{"compound": "LiCaI3", "space_group": "R3c", "method": "r2SCAN+rVV10", "unit cell volume (hexagonal axes, 30 atoms) [Å³]": 1049}
{"compound": "TaMnPd6", "space_group": "P4/mmm", "method": "r²SCAN", "cell volume (Z = 1) [Å³]": 120.5}
{"compound": "gold vanadium oxide AuVO3", "space_group": "#148", "method": "GGA-PBEsol", "unit cell volume (hexagonal axes, 30 atoms) [Å³]": 354.6, "volume per atom [Å³]": 11.82}
{"compound": "barium pentafluoroaluminate", "space_group": "#14", "method": "r²SCAN", "unit cell volume (Z = 8) [Å³]": 758.2, "volume per atom [Å³]": 13.54}
{"compound": "Cu-In compound CuIn", "space_group": "#221", "method": "AM05", "unit cell volume (2 atoms) [Å³]": 33.83}
{"compound": "Ni4MnO5", "space_group": "I4/m", "method": "r2SCAN+U", "volume of the unit cell (Z = 2) [Å³]": 189.8}
{"compound": "TeSO4", "space_group": "#46", "method": "MACE-MPA-0 (machine-learned potential)", "unit-cell volume [Å³]": 383.5, "number of formula units Z": 4}
{"compound": "Pd2AsTe", "space_group": "P-6m2", "method": "r2SCAN+D3(BJ)-ATM+SOC", "unit cell volume (Z = 1) [Å³]": 77.76, "volume per atom [Å³]": 19.44}
{"compound": "lanthanum platinum germanide La15Pt7Ge9", "space_group": "#11", "method": "r²SCAN", "unit cell volume (Z = 2) [Å³]": 1645, "volume per atom [Å³]": 26.53}
{"compound": "nickel zinc germanide Ni3Zn3Ge", "space_group": "#166", "method": "r²SCAN", "volume of the conventional unit cell (hexagonal axes, Z = 3) [Å³]": 272.2}
{"compound": "NaNpGeO5", "space_group": "C2/c", "method": "r2SCAN+U", "cell volume (Z = 4) [Å³]": 466.2}
{"compound": "rubidium tin oxide Rb4SnO4", "space_group": "#2", "method": "r²SCAN", "volume of the conventional unit cell (Z = 2) [Å³]": 406.4, "volume per atom [Å³]": 22.58}
{"compound": "strontium zinc lead telluride SrZn2PbTe4", "space_group": "#10", "method": "GGA-PBEsol", "unit cell volume (Z = 1) [Å³]": 227.7}
{"compound": "lithium calcium silicide Li2CaSi", "space_group": "#225", "method": "GGA-PBEsol", "cell volume (Z = 4) [Å³]": 274.6}
{"compound": "cesium magnesium aluminum telluride CsMg6Al5Te14", "space_group": "#1", "method": "r²SCAN", "unit cell volume (26 atoms) [Å³]": 894.1, "volume per atom [Å³]": 34.39}
{"compound": "rutile tungsten dioxide", "space_group": "#136", "method": "GGA-PBE", "unit-cell volume [Å³]": 67.87, "number of formula units Z": 2, "volume per atom [Å³]": 11.31}
{"compound": "CaPb3", "space_group": "Pm-3m", "method": "r²SCAN", "unit cell volume (Z = 1) [Å³]": 118.8}
{"compound": "niobium antimonide Nb3Sb", "space_group": "#223", "method": "HSE", "unit-cell volume (8 atoms) [Å³]": 145.1, "volume per atom [Å³]": 18.14}
{"compound": "Zr4I4Br3Cl", "space_group": "P1", "method": "rVV10", "unit cell volume (12 atoms) [Å³]": 358.7}
{"compound": "calcium magnesium telluride Ca4MgTe5", "space_group": "#166", "method": "HSE", "unit cell volume (hexagonal axes) [Å³]": 934.4, "number of atoms in the cell": 30}
{"compound": "Li-Cd-In compound Li2CdIn", "space_group": "#216", "method": "SevenNet-l3i5 (machine-learned potential)", "cell volume V (16 atoms) [Å³]": 313.0, "volume per atom [Å³]": 19.56}
{"compound": "palladium silver sulfide Pd6Ag2S", "space_group": "#65", "method": "HSE", "unit-cell volume (Z = 2) [Å³]": 282.1}
{"compound": "WCu", "space_group": "Pmma", "method": "r²SCAN", "unit-cell volume (4 atoms) [Å³]": 55.07, "volume per atom [Å³]": 13.77}
{"compound": "Mo4B", "space_group": "Cmcm", "method": "r²SCAN", "volume of the unit cell (20 atoms) [Å³]": 275.2}